Simulation summary

formula & space group & functional & remark & mixing energy relative to NaCl and CsCl in the Fm-3m structure [meV/atom] \\
\hline
Na3CsCl4 & Pm-3m, #221 & LDA & doubtful: the cell and its end members may not have kept one structure & 181.9 \\
NaCs3Cl4 & Pm-3m, #221 & PBEsol & doubtful: the cell and its end members may not have kept one structure & 90.82 \\